C54-TiSi2(010) contact on Si(001) with Bi_Si at the interface, 0.67×10¹⁴ per cm² / r²SCAN (remark: an idealized interface; this method failed its lab check) / Schottky barrier height change for electrons relative to the clean interface: -0.03 eV
Al substituting for Si at the ScSi(010)/Si(001) interface, 0.42×10¹⁴ per cm² / r²SCAN (remark: a nearly equal site gives another shift; the Fermi level reaches a band edge; an idealized interface; this method failed its lab check) / Schottky barrier height change for electrons relative to the clean interface: 0.00 eV